Q: What does DFT-r2SCAN give for a stack with a mixed oxide of magnesium (75%) and vanadium (25%) between amorphous SiO2 and amorphous HfO2 (remark: a learned potential made the glass)?
A: The ΔVt is -0.298 V, the thickness added by the inserted layer is 2.01 Å and the energy per cation with respect to the bulk crystalline oxide is -0.011 eV.

Q: What does DFT-r2SCAN give for a-SiO2/largely crystalline HfO2 with a layer of (B,Ce)Ox, B:Ce = 75:25 (remark: a learned potential made the glass)?
A: The ΔVt is -0.508 V, the thickness added by the inserted layer is 2.404 Å and the energy per cation with respect to the bulk crystalline oxide is 0.256 eV.

Q: What does DFT-r2SCAN give for amorphous SiO2/largely crystalline HfO2 with an oxide layer of 50% Dy and 50% Nd (remark: a learned potential made the glass)?
A: The ΔVt is -0.592 V, the thickness added by the inserted layer is 2.647 Å and the energy per cation with respect to the bulk crystalline oxide is -0.237 eV.

Q: What does DFT-r2SCAN give for a-SiO2/largely crystalline HfO2 with a layer of (La,Dy)Ox, La:Dy = 75:25 (remark: a learned potential made the glass)?
A: The ΔVt is -0.620 V, the thickness added by the inserted layer is 2.848 Å and the energy per cation with respect to the bulk crystalline oxide is -0.433 eV.

Q: What does DFT-r2SCAN give for a-SiO2/largely crystalline HfO2 with a layer of (Sn,La)Ox, Sn:La = 75:25 (remark: a learned potential made the glass)?
A: The ΔVt is -0.218 V, the thickness added by the inserted layer is 2.830 Å and the energy per cation with respect to the bulk crystalline oxide is 0.411 eV.

Task: estimate the DFT-r2SCAN result for a-SiO2/largely crystalline HfO2 with a layer of (Ga,Sn)Ox, Ga:Sn = 75:25 (remark: a learned potential made the glass).
Answer: ΔVt 0.078 V, thickness added by the inserted layer 2.213 Å and energy per cation with respect to the bulk crystalline oxide 0.467 eV

Q: What does DFT-r2SCAN give for a stack with a mixed oxide of aluminum (50%) and thorium (50%) between amorphous SiO2 and amorphous HfO2 (remark: a learned potential made the glass)?
A: The ΔVt is -0.228 V, the thickness added by the inserted layer is 2.53 Å and the energy per cation with respect to the bulk crystalline oxide is 0.525 eV.

Task: estimate the DFT-r2SCAN result for the a-SiO2/a-HfO2 interface with BaO_x interlayer (remark: a learned potential made the glass).
Answer: ΔVt -1.33 V and thickness added by the inserted layer 3.11 Å